Calculated properties

| Compound | Space group | Theory | Width of the hyperbolic range of photon energy [eV] | Chroma C* | Lightness L* | Redness a* | Yellowness b* | Least plasma energy over polarisations [eV] |
|---|---|---|---|---|---|---|---|---|
| TbAl₂Ge₂ | P3̄m1, no. 164 | r2SCAN+rVV10 | 0.58 | 2 | 72 | 0.00 | -2 | 1.85 |
| ordered HoGe₀.₂₅Si₀.₇₅ | Pmm2, no. 25 | r2SCAN | 0.45 | 4 | 71 | 2 | -3 | 2.05 |